[r²SCAN+rVV10] hexagonal CmHBr2 in P6_3/mmc, no. 194: sizes of spin moments (with spin-orbit coupling, Cm) = 6.12 μB
[HSE06 + spin-orbit coupling] triclinic Rb2H7P3O9 in P-1, no. 2, holes (remark: The holes are so heavy that they may hop rather than move in bands, which the calculation assumes): Seebeck coefficient at 600 K (doping 1e+18 per cm³) = 818 μV/K, Seebeck coefficient at 600 K (doping 1e+19 per cm³) = 619 μV/K, Seebeck coefficient at 600 K (doping 1e+20 per cm³) = 420 μV/K, Seebeck coefficient at 600 K (doping 1e+21 per cm³) = 219 μV/K
[LDA] tetragonal CaZn2AlSi in I-4m2, no. 119: formation energy = -0.3 eV per atom
[r²SCAN shifted to the HSE06 gap] rhombohedral NaLi6SbO6 in R-3m, no. 166: refractive index at 589 nm (across c) = 1.72, refractive index at 589 nm (along c) = 1.71